ScNi3 in P63/mmc, interstitial H by DFT (r2SCAN) -> H–host binding energy for a single guest atom 0.46 eV, volume change on inserting one H atom 2.2 Å^3, change in total cell magnetisation on addition of one hydrogen atom -0.79 μB